First-principles data

compound, symmetry, functional, remark, result
gadolinium ditelluride (GdTe2), P4/nmm, MACE-MPA-0 (machine-learned potential), -, volume of the conventional unit cell (6 atoms) 177.1 Å³
Mo2Nb3Ru, P4/mmm, r2SCAN meta-GGA, -, unit-cell volume 98.40 Å³; number of formula units Z 1
CN6O, Pnma, HSE06+D3(BJ), -, unit cell volume (Z = 4) 448.1 Å³; volume per atom 14.00 Å³
Mn5Ni2Pt, I4/mmm, DFT (PBEsol), doubtful, unit cell volume (Z = 2) 183.7 Å³